DFT results

crystal	space group	method	remark	energy relative to the I-42m order [meV/atom]
AuCu2GaTe4	Amm2	PET-MAD-S 1.6 (machine-learned potential)	-	-1.988
NaCd2InS4	Amm2	HSE06	doubtful: it includes the strain energy of another functional's geometry	80.92